First-principles data

Pb7HfSn8Te16 (C2/m) by r²SCAN+rVV10 → bulk elastic modulus 45 GPa
L-SbOF, S replacing F (S_F) by r²SCAN+rVV10 with HSE06 band edges (remark: further charges may be stable) → ZPL energy for electron capture by the 0 charge state 2.91 eV, Franck–Condon shift for electron capture at charge 0 0.68 eV, average vibrational quantum for electron capture by a centre of charge 0 48 meV, lower bound to the Huang-Rhys S factor for electron capture at a centre in charge state 0 14.3, classical electron capture barrier ΔEb (initial charge 0) 1.83 eV, luminescence band maximum for radiative capture of an electron by the defect with charge 0 2.23 eV
Cr2Pt9Ga (P4/mmm) by r2SCAN → unscreened plasma frequency 4.24 eV, vF,rms 3.13 ×10⁵ m/s, product of electrical resistivity ρ and carrier mean free path λ 9.81 ×10⁻¹⁶ Ω m², minimum plasma frequency 3.30 eV, largest principal plasma frequency 4.64 eV, figure of merit ρλ along the optimal transport axis 8.23 ×10⁻¹⁶ Ω m²
tetragonal Sr₂Si₃Al₅ (P4̄m2, No. 115), on the lattice of Sr2Ga3Al5 by r2SCAN (remark: doubtful) → density of electronic states g(E) within roughly 0.2 eV on either side of the Fermi level 0.369 states/eV per atom
orthorhombic SrInAl (Ima2, No. 46) by r2SCAN → strontium electric field gradient (Vzz) 2.29 ×10²¹ V/m², electric field gradient asymmetry η at the strontium nucleus 0.17, Sr quadrupolar coupling constant CQ (absolute value) 16.9 MHz, frequency of the uppermost Sr NQR line 2.81 MHz, indium electric field gradient (Vzz) -2.40 ×10²¹ V/m², electric field gradient asymmetry η at the indium nucleus 0.34
tetragonal Hf₂ON₂ (I4/mmm, No. 139), neutral vacant Hf site (Va_Hf), Hf-rich by r2SCAN → ΔEf 13.46 eV
orthorhombic Ba₃AgAl₄ (Pmmn, No. 59) by r2SCAN → R(450 nm) 49 %, R(550 nm) 49 %, R(633 nm) 51 %, R(650 nm) 52 %
tetragonal Ag₂MgSiTe₄ (I4̄2m, No. 121), Eu replacing Ag (Eu_Ag), in the growth that favours it most by r²SCAN+rVV10 with HSE06 band edges (remark: further charges may be stable) → defect formation energy at the valence band maximum (q = +2) 1.49 eV, defect formation energy at the valence band maximum (q = +1) 1.16 eV, defect formation energy at the valence band maximum (q = 0) 2.44 eV
orthorhombic Ag₂GeSbS₄ (Pmn2₁, No. 31), As replacing S (As_S) (site 2 of 3), 1 in 16 by r2SCAN (remark: doubtful: the cells may differ in a second way, such as a distortion that only some of them made, so their differences needn't come from the stated change) → substitution energy 0.47 eV
YF₃(010)/Cu(110) interface by r²SCAN+rVV10 (remark: this method missed its lab check) → ion-clamped dielectric constant of the film perpendicular to its plane 2.59
Y2Mn3Ge5 (Ibam) by r2SCAN → 4p orbital population per Ge atom (occupied states) 3.0, normalized first moment of the occupied Ge 4p projected density of states about EF -3.50 eV
monoclinic Sc₃Se₂P₂ (C2/m, No. 12) by r²SCAN+D3(BJ) → density of electronic states g(E) within roughly 0.2 eV on either side of the Fermi level 0.377 states/eV per atom